Simulation summary

Calculations on AlInO3 (space group R3c, No. 161) with PBE yield a mass density of 5.977 g/cm³, a mean NN distance of 1.951 Å, a lattice parameter a of 5.199 Å, a cell length c of 13.52 Å and a mean bond length at the In site for 6-fold coordination of 2.214 Å. With r²SCAN+rVV10, we obtain for BeMgPH (space group P3m1, No. 156) a mass density of 2.26 g/cm³, a formation energy with respect to competing phases of 71 meV atom⁻¹, a cohesive energy per atom of 3.30 eV per atom and a N(E_F) of 0.01 per eV per atom. With r²SCAN+rVV10, we obtain for CaCs2H4 (space group I4/mmm, No. 139) a mass density of 3.24 g/cm³, a formation energy with respect to competing phases of -3 meV atom⁻¹ and a cohesive energy per atom of 2.35 eV per atom. When MnPb2F6 (tetragonal, P42/nbc) is measured, the density is 7.19 g/cm³ (powder, X-ray density). Calculations on MnPb2F6 (space group Fmm2, No. 42) with r²SCAN+U yield a mass density of 7.09 g/cm³ and a formation energy with respect to competing phases of 27 meV atom⁻¹. With r²SCAN+rVV10, we obtain for GaYI (space group P-3m1, No. 164) a mass density of 5.51 g/cm³, a formation energy with respect to competing phases of -68 meV atom⁻¹, a cohesive energy per atom of 4.16 eV per atom and a N(E_F) of 0.21 per eV per atom. In the lab, LiGe (I41/a) shows a density of 3.75 g/cm³. With r2SCAN, we obtain for LiGe (space group I4_1/amd, No. 141) a mass density of 4.22 g/cm³, a formation energy with respect to competing phases of 47 meV atom⁻¹, a cohesive energy per atom of 2.98 eV per atom and a N(E_F) of 0.26 per eV per atom. With r2SCAN, we obtain for Cu5Mg2Ca12 (space group Imm2, No. 44) a mass density of 2.42 g/cm³, a formation energy with respect to competing phases of 66 meV atom⁻¹, a cohesive energy per atom of 2.54 eV per atom and a N(E_F) of 0.86 per eV per atom. Calculations on MnNiAc2O6 (space group I4/mmm, No. 139) with r²SCAN+U yield a mass density of 9.09 g/cm³ and a formation energy with respect to competing phases of 12 meV atom⁻¹. With r²SCAN+rVV10, we obtain for Na3H3Se2S (space group P2_1/m, No. 11) a mass density of 2.68 g/cm³, a formation energy with respect to competing phases of 3 meV atom⁻¹ and a cohesive energy per atom of 2.84 eV per atom. Experiment gives UO2Cl2 (Pnma) a density of 5.43 g/cm³. With r²SCAN+U, we obtain for UO2Cl2 (space group C2/m, No. 12) a mass density of 3.19 g/cm³. With r2SCAN, we obtain for Zn5Ba (space group Cmcm, No. 63) a mass density of 6.54 g/cm³, a cohesive energy per atom of 1.83 eV per atom and a N(E_F) of 0.37 per eV per atom. With r2SCAN, we obtain for NbNi2LiO6 (space group R3, No. 146) a mass density of 5.27 g/cm³, a formation energy with respect to competing phases of 82 meV atom⁻¹ and a cohesive energy per atom of 5.29 eV per atom.